Calculated properties

Q: What does r2SCAN+rVV10 give for MgO (space group Fm-3m) (+2% biaxial strain in the (110) plane, other dimensions held)?
A: The ΔE vs. the undeformed cell is 8.881 meV/atom and the ⟨σ∥⟩ (tension positive) is 8.174 GPa.

Task: estimate the PET-OMat-S (machine-learned potential) result for cubic CdTe (+1% biaxial strain in the (001) plane).
Answer: ΔE vs. the undeformed cell 0.762 meV/atom and ⟨σ∥⟩ (tension positive) 0.346 GPa

Q: What does MEAM (force field) give for wurtzite AlN (-1.5% uniaxial strain along [11-20])?
A: The ΔE vs. the undeformed cell is 1.473 meV/atom and the uniaxial stress (+ tensile, − compressive) is -3.119 GPa.

Task: estimate the SevenNet-l3i5 (machine-learned potential) result for InGaN2 (space group R-3m) (+2% uniaxial strain along [0001]).
Answer: ΔE vs. the undeformed cell 4.126 meV/atom and uniaxial stress (+ tensile, − compressive) 5.812 GPa

Q: What does PET-OMat-S (machine-learned potential) give for ordered Ga0.5Al0.5N (space group No. 123) (-2% uniaxial strain along [001])?
A: The ΔE vs. the undeformed cell is 2.918 meV/atom and the uniaxial stress (+ tensile, − compressive) is -5.354 GPa.

Task: estimate the PET-OMat-S (machine-learned potential) result for Ga4N3P (space group P3m1) (-1.5% biaxial strain in the (10-10) plane).
Answer: ΔE vs. the undeformed cell 5.027 meV/atom and ⟨σ∥⟩ (tension positive) -4.037 GPa

Task: estimate the DFT (LDA) result for BeZnSeTe (space group No. 160) (-1% biaxial strain in the (0001) plane).
Answer: ΔE vs. the undeformed cell 2.027 meV/atom and ⟨σ∥⟩ (tension positive) -1.513 GPa

Q: What does DFT-PBEsol give for Ca3BN3 (space group No. 123) (-3.6% biaxial strain in the (001) plane, other dimensions held)?
A: The ΔE vs. the undeformed cell is 28.24 meV/atom and the ⟨σ∥⟩ (tension positive) is -9.640 GPa.